Simulation summary

Within Boltzmann equation in the hybrid HSE06, with Hf's mass set to 48, La$_2$HfO$_5$ [Pnma] (temperature: 300, mass of: Hf, mass: 48.0) is found to have a share of the lattice thermal conductivity that is tunnelling between modes at 300 K by the Boltzmann equation in HSE06, with one element's mass changed of 10.14 %, a share of the heat-carrying phonons' scattering that is by four-phonon collisions at 300 K by the Boltzmann equation in HSE06, with one element's mass changed of 4.0 %, a free path beyond which half of the heat is carried at 300 K by the Boltzmann equation in HSE06, with one element's mass changed of 55.8 nm, a lattice thermal conductivity along a at 300 K by the Boltzmann equation in HSE06, with one element's mass changed of 3.66 W/(m K), a lattice thermal conductivity along b at 300 K by the Boltzmann equation in HSE06, with one element's mass changed of 6.73 W/(m K) and a lattice thermal conductivity along c at 300 K by the Boltzmann equation in HSE06, with one element's mass changed of 3.61 W/(m K).